DFT-r2SCAN gives MoTiCSi [R3m, rhombohedral] a volume of 13.1 Å³/atom.
r2SCAN+rVV10 predicts that AgAuSn2Se4 [Fmm2, orthorhombic] has a states at Fermi level with spin-orbit coupling of 0.16 per eV per atom.
DFT-r2SCAN predicts that the (11-20) facet of BaInTeO6 [P312, trigonal] (5.5 Å thin film) has a surface energy of 0.94 J/m2.
r2SCAN+rVV10 with HSE06 band edges predicts that Al vacancy in In2AlSb3 [I-4m2] (remark: further charges may be stable) has an emission width at 300 K (electron capture at charge +1) of 0.26 eV.
DFT-r2SCAN predicts that MnPt9Zn2 [P4/mmm, tetragonal] (remark: metallic, and in good metals electrons carry most of the heat) has a bulk over shear modulus of 2.90, a longitudinal sound speed of 4.33 km/s, a transverse sound speed of 2.10 km/s, a mean sound speed of 2.36 km/s, a Debye temperature of 286 K and a minimum lattice thermal conductivity of 0.79 W/(m K).
DFT-r2SCAN gives Ti3MnFe4 [P4/mmm, tetragonal] a states at the Fermi level of 0.62 per eV per atom.
r2SCAN with HSE06 band edges gives Sn on Na's site in Na3Sn2ClF6 [R-3c] (site 6b at 0 0 0, in the growth that favours it most) (remark: further charges may be stable) a formation energy with Fermi level in mid gap of 1.18 eV.
r2SCAN+rVV10 gives amorphous Si94Al6 oxynitride with 13% N (remark: a learned potential made the glass) a harmonic heat capacity (500 K) of 0.970 J/(g K) and a harmonic heat capacity (600 K) of 1.04 J/(g K).
DFT-PBEsol gives CoV3P4 [Pm] a density of states within about 0.2 eV of the Fermi level of 0.701 states/eV per atom.
DFT-r2SCAN gives PdAg [C2/m, monoclinic] a unscreened plasma energy of free electrons of 5.58 eV, a least unscreened plasma energy over polarisations of 5.03 eV, a plasmonic quality −ε1/ε2 at 633 nm of 0.41, a sunlight absorbed by an opaque piece of 37 %, a daylight through a 10 nm film of 29 % and a width of hyperbolic range of 0.00 eV.
r2SCAN + SOC predicts that C5H4BrNO [Pna21] has a valence spin splitting of 6 meV and a conduction spin splitting of 0.00 meV.
r2SCAN+rVV10 predicts that Sc2GeSe5 [P-1, triclinic] has a formation energy of -1.27 eV/atom.
DFT-r2SCAN gives Ti4Ir5In [P4/mmm, tetragonal] a states at the Fermi level per eV per atom of its element (Ti 3d) of 1.26, a states at the Fermi level per eV per atom of its element (Ir 5d) of 0.75, a states at the Fermi level per eV per atom of its element (In 5s) of 0.14 and a states at the Fermi level per eV per atom of its element (In 5p) of 0.23.
DFT-r2SCAN gives Pt2In2Ga [Immm, orthorhombic] a states at Fermi level with spin-orbit coupling of 0.27 per eV per atom.
DFT-r2SCAN gives hexagonal Sc3In [P63/mmc, hexagonal] a log moment slope with log volume of 0.20 and a hydrostatic bulk modulus of 67.4 GPa.
DFT-r2SCAN gives MnGeOSe [P21/c] a net magnetic moment of 0.00 μB/atom.
r2SCAN+rVV10 gives C10H6CuN4O4 [P21/c, monoclinic] an other spins edge below the valence band top of 0.67 eV and an other spins edge above the conduction band bottom of 0.34 eV.
DFT-r2SCAN predicts that Ba5In5O12 [P-1] has a plasma frequency of 1.75 eV, a rms Fermi velocity of 5.07 ×10⁵ m/s, a resistivity times mean free path of 85.6 ×10⁻¹⁶ Ω m², a lowest plasma frequency of 1.00 eV, a highest plasma frequency of 2.27 eV and a resistivity times mean free path along best axis of 55.9 ×10⁻¹⁶ Ω m².
r2SCAN with HSE06 band edges gives HfC on 4H-SiC(0001) (remark: this method failed its lab check) an electron barrier of 1.41 eV and a hole barrier of 1.72 eV.
DFT-r2SCAN gives Li2MnCl4 [I-4, tetragonal] a formation energy of -1.85 eV/atom.
DFT-r2SCAN predicts that ZnGaAlSe4 [I-4] has an electron mass (in the ab plane) of 0.19 m_e and an electron mass (along c) of 0.24 m_e.
r2SCAN shifted to the HSE06 gap gives YMg2Cr3S8 [R-3m, rhombohedral] a computed onset above band gap of 0.23 eV, an onset of direct absorption at 10 per μm of 3.14 eV, a direct absorption at 589 nm of 0.00 per μm and an efficiency of an ideal solar cell 0.5 μm thick by direct absorption of 6.9 %.
DFT-r2SCAN predicts that Yb6Cl13 [C2/c, monoclinic] has a sizes of spin moments (with spin-orbit coupling, Yb) of 0.08 μB and a net spin moment (with spin-orbit coupling) of 0.49 μB per formula unit.
DFT-r2SCAN gives PbB4O7 [Pmn21] a highest phonon frequency of 1333 cm-1, a highest longitudinal phonon frequency at gamma of 1333 cm-1, a mean phonon frequency of 630 cm-1, a Debye temperature of the mean phonon frequency of 1209 K, a widest phonon gap of 0 cm-1 and a zero point energy of 117.2 meV/atom.
DFT-r2SCAN gives the (01-12) facet of Sr3IrO6 [R-3, rhombohedral] (outermost layer Sr, subsurface 2 O, Sr and 2 O, from the bulk band edges) a surface ionization energy of 3.78 eV.
DFT-r2SCAN gives V12Rh3Si [Pmmm, orthorhombic] an interband ε2 (0.5 eV) of 114, an interband ε2 (0.75 eV) of 93, an interband ε2 (1 eV) of 74, an interband ε2 (1.25 eV) of 58, an interband ε2 (1.5 eV) of 50 and an interband ε2 (2 eV) of 40.
r2SCAN+rVV10 predicts that the TaS2–PtSe2 monolayer interface has a unrelaxed work of separation of 0.301 J/m², a spacing of 3.253 Å, a work function of the contact of 6.136 eV and a change of vacuum level on adding the sheet of -0.415 eV.
DFT-r2SCAN predicts that Na3(CO3)2 [Pnnm, orthorhombic] has a states at the Fermi level of 0.46 per eV per atom.
DFT-r2SCAN gives Ba2Zn4InGe3 [P-4m2] an interband ε2 (3 eV) of 20 and an interband ε2 (5 eV) of 6.0.
DFT-HSE06 predicts that stannite-type CuMn2InSe4 [I-42m, tetragonal] (-2.25% equibiaxial strain in (001), other strain components zero) has a computed smallest direct gap of 2.017 eV, a largest spin moment on one atom of 4.462 μB, an energy relative to the unstrained cell of 9.269 meV/atom and a mean in-plane stress, positive in tension of -2.753 GPa.
PET-OMAD-S (machine-learned potential) gives substitutional Ga on the Al site (GaAl) in LaNiAl [P21/c, monoclinic] (substitution level 1/8) a substitution energy of -0.31 eV.
DFT (LDA) predicts that HfTiN2S [I4mm, tetragonal] (biaxially strained by +0.5% in the (001) plane) has an energy relative to the unstrained cell of 0.565 meV/atom and a mean in-plane stress, positive in tension of 1.047 GPa.